Q: What does DFT-r2SCAN give for La2RhIr3Sn4 (P-4m2, no. 115)?
A: The interband ε2 (0.5 eV) is 40, the interband ε2 (0.75 eV) is 47, the interband ε2 (1 eV) is 47, the interband ε2 (1.25 eV) is 29, the interband ε2 (1.5 eV) is 19 and the interband ε2 (2 eV) is 15.